We ran r2SCAN+rVV10 shifted to the HSE06 gap on C17H15ClN2O5 [P-1] and found that its refractive index at 589 nm (at 22° from c) is 1.62, its refractive index at 589 nm (at 4° from a) is 1.87 and its refractive index at 589 nm (at 31° from b) is 2.29.
When holes in ZnSn2F6 [P21/c] is calculated with HSE06 with spin–orbit coupling, the Seebeck coefficient at 900 K (doping 1e+18 per cm³) is 800 μV/K, the Seebeck coefficient at 900 K (doping 1e+19 per cm³) is 602 μV/K, the Seebeck coefficient at 900 K (doping 1e+20 per cm³) is 403 μV/K and the Seebeck coefficient at 900 K (doping 1e+21 per cm³) is 204 μV/K.
We ran LAK on Nb2TiSiC4 [P3m1] (remark: doubtful: it includes the strain energy of another functional's geometry) and found that its formation energy is -0.10 eV per atom.
We ran r2SCAN+U on Cs2WOF5 [I4mm] and found that its other spins edge below the valence band top is 3.05 eV and its other spins edge above the conduction band bottom is 0.52 eV.